Calculated properties

* Mg2Mn2S3Te in R3m, #160: hybrid DFT (HSE06) conventional cell volume (hexagonal axes) 603.0 Å³, number of formula units Z 3
* titanium monoaluminide in R-3m, #166: DFT-PBEsol conventional cell volume (hexagonal axes) 198.5 Å³, number of formula units Z 6, volume per atom 16.54 Å³
* Sr3BiO6 in R-3, #148: DFT (r2SCAN) conventional cell volume (hexagonal axes) 1049 Å³, number of formula units Z 6
* Rh2O3(II)-type diindium trioxide: MACE-MPA-0 (machine-learned potential) conventional cell volume 256.2 Å³, number of formula units Z 4
* PbSe in R-3c: r2SCAN+rVV10 conventional cell volume (hexagonal axes) 1098 Å³, number of atoms in the cell 36
* brookite titanium(IV) oxide: SevenNet-0 (machine-learned potential) conventional cell volume 265.4 Å³, number of atoms in the cell 24, volume per atom 11.06 Å³
* Co3Pt2Cu7 in P2/m: EAM (force field) conventional cell volume 139.9 Å³, number of formula units Z 1, volume per atom 11.66 Å³
* fcc indium metal: DFT (LDA) conventional cell volume 97.69 Å³, number of atoms in the cell 4, volume per atom 24.42 Å³
* AlB4N4P in R3m: PET-MAD-S 1.6 (machine-learned potential) conventional cell volume (hexagonal axes) 236.0 Å³, number of atoms in the cell 30
* Ba2MnF6 in I4/mmm, #139: r2SCAN+U conventional cell volume 284.2 Å³, number of atoms in the cell 18
* GdAg2 in I4/mmm, #139: DFT (r2SCAN) conventional cell volume (6 atoms) 130.5 Å³
* HgZnGe2P4 in I-4, #82: r2SCAN+rVV10 conventional cell volume 333.9 Å³, number of formula units Z 2, volume per atom 20.87 Å³